First-principles data

## chalcopyrite BeSiN$_2$
r2SCAN meta-GGA results
energy above the convex hull: 0.0 meV/atom
cohesive energy: 5.91 eV/atom
density: 3.25 g/cm^3
expt.: BeSiN2 (wurtzite, P63mc): density = 3.24 g/cm³ (X-ray density)

## CdSnSTe (Pmm2, orthorhombic)
TPSS results
ΔE$_f$: -0.36 eV/atom

## C12H18Br4 (Cc), Br vacancy, site 4a at 0.36 0.02 0.31
r2SCAN+rVV10 with HSE06 band edges results
(+/0) donor level above the valence band: 0.89 eV
(+/0) donor level below the conduction band: 4.46 eV
(0/-) acceptor level above the valence band: 2.51 eV
(0/-) acceptor level below the conduction band: 2.85 eV

## SnTaNbO$_6$ (Cm, monoclinic)
r2SCAN meta-GGA results
hole eff. mass (11° from c): 1.8 mₑ
effective mass of holes in the b direction: 2.4 mₑ
hole effective mass at 11 degrees from the direction perpendicular to the bc plane: 8.8 mₑ

## TaPtCu (Pnma, orthorhombic)
r2SCAN meta-GGA results
remark: the magnetic order is undecided
maximum local magnetic moment: 0.40 Bohr magnetons
saturation magnetization: 0.20 T
Fermi-level spin polarization magnitude: 24 %
FM stabilisation energy against the most favourable competing order: 3.4 meV per magnetic atom

## Cu$_2$C$_5$NH$_4$SCl (Pc, monoclinic)
r2SCAN meta-GGA results
single-crystal elastic constant C46: -4.8 GPa

## Dy(IO$_3$)$_3$ (P2$_1$/c, monoclinic), substitutional Mg impurity at the Dy site, at the chemical potentials of the host's decomposition phases
r2SCAN with HSE06 band edges results
remark: further charges may be stable
E$_{form}$ at the VBM (q = 0): 2.22 eV
E$_{form}$ at the VBM (q = -1): 3.50 eV

## HfAlB$_4$ (P6/mmm, hexagonal), (0001) surface plane
r2SCAN meta-GGA results
γ$_{surf}$: 1.41 J m⁻²

## Sc$_4$BiS$_2$ (Cmcm, orthorhombic)
r2SCAN meta-GGA results
shear elastic modulus: 45 GPa
Young's modulus E: 115 GPa

## KPt2Se3 (R-3m), electrons
r2SCAN+SOC results
remark: The undoped crystal's own electrons and holes change the coefficient by 10 μV/K or more up to 10¹⁸ per cm³ at 900 K, and the second set's often at heavier doping and lower temperature too. Those values hang on the gap, and on giving electrons and holes the same relaxation time. r2SCAN usually makes a gap too narrow. HSE06 gives these bands a gap of 1.44 eV
maximum PF/τ at 300 K: 8.3 ×10¹⁰ W/(m K² s)
maximum PF/τ at 600 K: 22 ×10¹⁰ W/(m K² s)
maximum PF/τ at 900 K: 37 ×10¹⁰ W/(m K² s)

## Ra$_2$FeWO$_6$ (I4/mmm, tetragonal)
r2SCAN+U results
m$_e$* (∥ ab): 1.6 mₑ
m$_e$* along c: 1.0 mₑ

## K$_4$ZrTe$_4$ (P4$_2$/nmc, tetragonal)
r2SCAN+rVV10 results
remark: without LO-TO splitting
highest phonon wavenumber at q = 0 (without LO–TO splitting): 240 cm^-1

## LaPd$_2$In$_3$ (P6/mmm, hexagonal)
r2SCAN meta-GGA results
Drude plasma frequency: 5.51 eV
v$_F$,rms: 7.58 ×10⁵ m/s
ρ$_0$ × λ: 13.0 ×10⁻¹⁶ Ω m²
minimum plasma frequency: 5.09 eV
maximum plasma energy ħω_p: 5.70 eV
ρ × λ (best axis): 12.1 ×10⁻¹⁶ Ω m²

## Cu2MgSiSe3S (Cm), at 300 K
r2SCAN meta-GGA results
single-grain lattice thermal conductivity κ$_l$ (a axis, 100 nm grain): 2.4 W/m-K
lattice thermal conductivity along the b axis within a single 100 nm grain: 2.1 W/m-K
phonon thermal conductivity in the c direction inside one 100 nm grain: 2.1 W/m-K

## Pb2FeTaO6 (Pmm2), +2% uniaxial strain along [001]
DFT (PBEsol) results
remark: not the ground state
total magnetic moment per atom: 0.41 μ_B/atom

## pyrite-type PtAs$_2$, substitutional O impurity at the As site
r2SCAN with HSE06 band edges results
remark: further charges may be stable
(+/0) donor level above the valence band: 0.61 eV
(+/0) donor level below the conduction band: 0.00 eV

## Pd$_3$P$_2$S$_8$ (P$\bar{3}$m1, trigonal)
HSE06, on the structure from r2SCAN+rVV10 results
high-frequency dielectric constant (HSE06): 5.78

## Hf$_2$ZrTiSe$_8$, substitutional Cl impurity at the Se site (site 2 of 4) in a sheet, substitution level 1/16
TASK results
vacuum work function: 4.78 eV

## K$_3$CeY$_2$S$_6$ (C2/m, monoclinic)
r2SCAN+rVV10 results
conduction-band effective mass along b: 0.74 mₑ
electron effective mass at 7° from the a axis: 0.75 mₑ
electron effective mass in a direction tilted 7 degrees from the perpendicular to the ab plane: 0.79 mₑ

## FeInGaF$_6$ (C2, monoclinic)
r2SCAN+U and HSE06 results
ε$_s$: 13.7

## PtAu$_5$ (Cmmm, orthorhombic)
r2SCAN meta-GGA results
L* (CIELAB colour): 82
CIELAB red-green coordinate a*: 1
b* coordinate in CIELAB colour space: 5
CIELAB chroma C*: 5

## V$_3$Ni$_4$Pt (I4/mmm, tetragonal)
r2SCAN meta-GGA results
shear elastic modulus: 96.7 GPa
Young's modulus E: 254 GPa
Poisson's ratio: 0.31
density: 10.1 g/cm^3
modulus of hydrostatic compression: 228 GPa
universal elastic anisotropy index: 1.4

## Co2(PO4)(OH) (Pnnm)
r2SCAN+U results
single-crystal elastic constant C44: 39.0 GPa
single-crystal elastic constant C55: 29.7 GPa
single-crystal elastic constant C66: 56.9 GPa

## Pb$_4$(BO$_3$)$_2$(SO$_4$) (P2$_1$/c, monoclinic), geometry optimized with r2SCAN
r2SCANh results
calculated bandgap: 4.17 eV
expt.: band gap = 4.03 eV (monoclinic)